First-principles data

[DFT-r2SCAN] NbRuIrCo (space group Pmmm): volume of the conventional unit cell = 55.01 Å³, number of atoms in the cell = 4
[vdW-DF-cx] BiAsSe3 (space group P21/c): volume of the conventional unit cell = 517.2 Å³, number of formula units Z = 4, volume per atom = 25.86 Å³